tetragonal TlInSeBr₆ (space group No. 82) by DFT (r2SCAN) (remark: doubtful: two programs disagree under PBEsol) -> orientationally averaged effective hole mass (harmonic average) 1.530 m_0
Bi2NiSbO8 (space group Cmmm), 121Sb Mössbauer spectrum by DFT (r2SCAN) -> Sb isomer shift relative to InSb 7.07 mm/s, Sb Mössbauer quadrupole coupling constant e²qQ 2.98 mm/s, electric field gradient V_zz at Sb -6.79 ×10²¹ V/m², asymmetry parameter of the electric field gradient at Sb 0.38
orthorhombic AuAsSe (space group No. 29) by r²SCAN+rVV10 -> elastic stiffness C11 34.6 GPa, elastic stiffness C12 23.6 GPa, elastic stiffness C13 32.7 GPa, elastic stiffness C22 163 GPa, elastic stiffness C23 25.8 GPa, elastic stiffness C33 131 GPa
Ta3Pt2N (space group P4132) by DFT (r2SCAN) -> D(E_F) 0.55 per eV per atom
tetragonal Bi₂O₂Te (bismuth oxytelluride) (space group No. 139) by DFT (r2SCAN) -> E_form -0.95 eV/atom
cubic hafnium iron silicide (Hf₄Fe₇Si₆) (space group No. 229) by DFT (r2SCAN) -> N(E_F) including spin-orbit coupling 0.56 per eV per atom, binding energy per atom relative to free atoms (SOC included) 5.45 eV/atom
hexagonal HfNbCS (space group No. 187) by DFT (r2SCAN) -> theoretical band gap with SOC 0.00 eV
tetragonal scandium indium nitride (ScInN₂) (space group No. 115), 1 + 1 superlattice by DFT (PBEsol) -> static dielectric constant ε_0 12.3